DFT results

Calculations on amorphous W68Co12Si12Zr8 with r2SCAN (remark: a learned potential made the glass) yield a vibrational entropy at 300 K of 4.20 k_B per atom and a zero-point energy of 30.9 meV/atom.